DFT results

PbTi2SiO6 (P4mm) by LAK → unit-cell volume (Z = 1) 140.8 Å³, volume per atom 14.08 Å³
Cr12Fe2Ru (I4/m) by DFT-r2SCAN → conventional cell volume 344.5 Å³, number of formula units Z 2
ThTeSe (P-62m) by r2SCAN+rVV10 → unit-cell volume 250.7 Å³, number of formula units Z 3
InGa3As2Sb2 (Pm) by DFT-r2SCAN → unit cell volume 217.2 Å³, number of formula units Z 1, volume per atom 27.14 Å³
lead tin sulfide Pb5SnS6 (P-3m1) by PET-MAD-S 1.6 (machine-learned potential) → cell volume V 317.5 Å³, number of formula units Z 1
silver tin chloride AgSnCl3 (R-3) by DFT-r2SCAN → unit-cell volume (hexagonal axes) 820.3 Å³, number of atoms in the cell 30, volume per atom 27.34 Å³
YAgAu4 intermetallic (P6/mmm) by DFT-r2SCAN → unit cell volume 118.2 Å³, number of atoms in the cell 6, volume per atom 19.70 Å³
BaAl2HfO6 (R32) by DFT-PBE → unit-cell volume (hexagonal axes) 335.7 Å³, number of atoms in the cell 30
niobium disulfide (NbS2) (P63mc) by rev-vdW-DF2 → cell volume (6 atoms) 116.2 Å³
lutetium tungstate (Lu2W3O12) (Pbcn) by DFT-r2SCAN → cell volume (Z = 4) 1374 Å³
BaCa3Mg4Bi8 intermetallic (I4mm) by optPBE-vdW → unit cell volume 1014 Å³, number of formula units Z 2, volume per atom 31.70 Å³
tungsten phosphide (WP) (I41md) by DFT-PBEsol → unit-cell volume (Z = 4) 114.2 Å³, volume per atom 14.28 Å³
Ti3Cr3GaGe2 (P-62m) by DFT-r2SCAN → volume of the conventional unit cell 134.6 Å³, number of atoms in the cell 9
Co2NiPd2Al5 intermetallic (P-1) by MACE-MPA-0 (machine-learned potential) → unit-cell volume 256.6 Å³, number of formula units Z 2
silicon ditelluride (SiTe2) (I-42d) by r2SCAN+rVV10 → cell volume (12 atoms) 398.2 Å³
magnesium cadmium sulfide MgCdS2 (P3m1) by r2SCAN+D4 → unit-cell volume (4 atoms) 95.11 Å³
Y3Au2Ga7 intermetallic (Cmmm) by DFT-r2SCAN → conventional cell volume 475.7 Å³, number of formula units Z 2
Hf3CN2 (P-3m1) by SCAN → unit cell volume (Z = 1) 70.08 Å³
lanthanum zinc phosphide LaZn3P3 (Pnma) by r2SCAN+rVV10 → cell volume (28 atoms) 540.1 Å³
zinc hafnium oxide ZnHfO3 (R3c) by MACE-MPA-0+D3(BJ) (machine-learned potential) → volume of the conventional unit cell (hexagonal axes, Z = 6) 351.3 Å³
calcium silver fluoride CaAgF4 (I4/mcm) by DFT-PBEsol → volume of the conventional unit cell 327.7 Å³, number of atoms in the cell 24
Y4TeS2 (R-3m) by r2SCAN+rVV10 → cell volume (hexagonal axes) 533.4 Å³, number of formula units Z 3, volume per atom 25.40 Å³
HfAu4 intermetallic (Fmmm) by DFT-PBEsol (remark: doubtful: it relaxed to a cell whose proportions differ from the given one's by over 8%) → cell volume (20 atoms) 352.9 Å³
MoPt4 intermetallic (I4/m) by DFT-r2SCAN → unit-cell volume (10 atoms) 151.9 Å³, volume per atom 15.19 Å³
Al31VTe18S30 (P1) by DFT-r2SCAN → unit cell volume 2110 Å³, number of formula units Z 1
Au2IBr (I41md) by PBE+D3(BJ) → cell volume V 493.7 Å³, number of atoms in the cell 16
L12 LuAl3 (Pm-3m) by r2SCAN+rVV10 → conventional cell volume (4 atoms) 71.48 Å³, volume per atom 17.87 Å³
ReSTe (P-1) by PET-MAD-S 1.6+D3(BJ) (machine-learned potential) → volume of the unit cell (12 atoms) 261.2 Å³
PtIn4Ga intermetallic (I41/amd) by DFT-r2SCAN → volume of the conventional unit cell (24 atoms) 552.7 Å³
In4NP2As (P-4m2) by DFT-PBEsol → unit-cell volume (Z = 1) 184.6 Å³
PtPdNi6 intermetallic (Pmm2) by DFT-r2SCAN → conventional cell volume 94.77 Å³, number of formula units Z 1
Pt3Au2 intermetallic (R-3m) by DFT-r2SCAN → volume of the unit cell (hexagonal axes) 241.5 Å³, number of formula units Z 3